DFT results

| Formula | Symmetry | Functional | Remark | Result |
|---|---|---|---|---|
| Al2SnSe | I-42d | HSE03 | - | unit cell volume 431.1 Å³; number of atoms in the cell 16; volume per atom 26.94 Å³ |
| Sc$_2$Co$_4$SnGe | P4/nmm | r²SCAN+rVV10 | - | unit cell volume 219.1 Å³; number of formula units Z 2 |
| Hf$_2$Zr$_3$N$_4$ | P$\bar{3}$m1 | r2SCAN | - | volume of the conventional unit cell 119.2 Å³; number of atoms in the cell 9 |
| MoAs | I4$_1$md | LDA | - | volume of the conventional unit cell (8 atoms) 125.5 Å³; volume per atom 15.69 Å³ |
| Cd4SiGeSe8 | Amm2 | MACE-MPA-0+D3(BJ) (machine-learned potential) | - | cell volume 774.9 Å³; number of atoms in the cell 28 |
| RbCdInBr$_6$ | P312 | r2SCAN | - | cell volume V (Z = 1) 332.6 Å³; volume per atom 36.96 Å³ |
| WMoO$_6$ | P4mm | r2SCAN | - | cell volume V (8 atoms) 112.2 Å³; volume per atom 14.03 Å³ |
| SrCa$_2$Ge$_4$ | Immm | r2SCAN | - | cell volume (Z = 2) 349.0 Å³ |
| V$_2$Sn | I4/mmm | r2SCAN | - | unit cell volume (6 atoms) 94.01 Å³; volume per atom 15.67 Å³ |
| Mg4ZnIn5 | P4/mmm | r2SCAN | - | unit-cell volume 221.2 Å³; number of formula units Z 1; volume per atom 22.12 Å³ |
| NaAuRe$_2$O$_8$ | I$\bar{4}$ | SevenNet-l3i5 (machine-learned potential) | - | cell volume V (Z = 2) 358.8 Å³ |
| Cu$_4$Ga$_3$FeS$_8$ | C2 | PBEsol | doubtful: it relaxed to a cell whose proportions differ from the given one's by over 8% | unit cell volume 587.4 Å³; number of atoms in the cell 32 |
| Mg$_2$Zn$_3$Al | R$\bar{3}$m | vdW-DF-cx | - | unit cell volume (hexagonal axes, Z = 3) 303.0 Å³ |
| BeZnSi$_2$Sb$_3$P | P1 | PET-OMat-S (machine-learned potential) | - | cell volume V (Z = 1) 193.3 Å³ |
| Rb$_2$Mg$_2$PAs | P4mm | r2SCAN | - | volume of the conventional unit cell 166.0 Å³; number of formula units Z 1 |
| Cs3Bi2Br9 | P-3m1 | vdW-DF-cx | - | unit-cell volume 533.4 Å³; number of atoms in the cell 14 |
| Ba2V3O9 | P21 | r2SCAN | - | volume of the conventional unit cell (28 atoms) 417.4 Å³ |
| SnMoS$_2$Se$_2$ | R3m | PBE+D3(BJ) | - | unit cell volume (hexagonal axes) 375.0 Å³; number of formula units Z 3; volume per atom 20.83 Å³ |
| Fe$_2$In$_2$O$_7$ | Fd$\bar{3}$m | r²SCAN+U | - | volume of the unit cell 952.2 Å³; number of atoms in the cell 88 |
| ScNi$_2$Ga | Fm$\bar{3}$m | PET-OMat-S (machine-learned potential) | - | volume of the conventional unit cell 221.0 Å³; number of atoms in the cell 16 |
| Sb$_2$Ga$_2$STe$_5$ | Cm | PBEsol | - | unit cell volume 660.1 Å³; number of formula units Z 2 |
| Ta$_2$WTi$_3$ | Amm2 | PBEsol | - | conventional cell volume 200.3 Å³; number of formula units Z 2; volume per atom 16.69 Å³ |
| Ti2SiGe | C2/m | PET-MAD-S 1.6 (machine-learned potential) | - | cell volume 121.8 Å³; number of formula units Z 2 |
| SnPbSi | Cm | PBE | - | unit cell volume 388.4 Å³; number of atoms in the cell 12 |
| TaNb$_6$WC$_4$ | P3m1 | HSE06 | - | cell volume V (Z = 1) 164.0 Å³ |
| HfCo$_4$Al$_8$ | I4/mmm | PBE | - | unit cell volume 358.3 Å³; number of atoms in the cell 26 |
| Rh$_4$ZnAl$_3$ | I4/mmm | r2SCAN | - | cell volume 211.0 Å³; number of atoms in the cell 16 |
| MgV$_4$O$_{10}$ | P$\bar{1}$ | r2SCAN | - | cell volume (15 atoms) 181.3 Å³ |
| Nb3WCN2 | Imm2 | HSE06 | - | unit cell volume (14 atoms) 162.2 Å³; volume per atom 11.58 Å³ |
| CdZnS$_2$ | Pmc2$_1$ | Stillinger-Weber (force field) | - | volume of the conventional unit cell 177.4 Å³; number of formula units Z 2 |
| HfSnS$_2$Se$_2$ | Cm | vdW-DF3-opt2 | - | unit-cell volume 292.8 Å³; number of formula units Z 2 |
| Y2BiScO6 | R-3 | r2SCAN | - | volume of the conventional unit cell (hexagonal axes, Z = 6) 846.0 Å³; volume per atom 14.10 Å³ |